Compound; Symmetry; Method; Result
InZr2C MAX phase; P63/mmc; SG4; "unit-cell volume 143.4 Å³; number of formula units Z 2; volume per atom 17.93 Å³"
SrLiAs; P213; r2SCAN; "unit cell volume 328.4 Å³; number of formula units Z 4; volume per atom 27.37 Å³"
CaMg2N2; P-3m1; r2SCANh; unit cell volume (5 atoms) 64.95 Å³
CdInPSe; R3m; r2SCAN; unit cell volume (hexagonal axes, Z = 3) 326.1 Å³
TiAl3-type Pd3V; -; PBEsol; volume of the conventional unit cell (Z = 2) 112.1 Å³
Ti2Ni2In; P4/mbm; r2SCAN; volume of the unit cell (Z = 2) 147.4 Å³
Bi5SbNi6; R32; PBE; "volume of the unit cell (hexagonal axes) 708.0 Å³; number of atoms in the cell 36"
YSc3Al2N6; Cm; PBEsol; volume of the conventional unit cell (24 atoms) 259.3 Å³
Al3YP3N; Cm; PBEsol; "unit cell volume 310.0 Å³; number of formula units Z 2; volume per atom 19.37 Å³"
In2B2Al3As7; R3m; PET-OMat-S (machine-learned potential); "conventional cell volume (hexagonal axes) 942.3 Å³; number of formula units Z 3; volume per atom 22.44 Å³"
AlTi; P-6m2; SevenNet-0 (machine-learned potential); "volume of the conventional unit cell (Z = 1) 33.48 Å³; volume per atom 16.74 Å³"
AlCoY3S7; P63; r2SCAN; "conventional cell volume 490.6 Å³; number of atoms in the cell 24"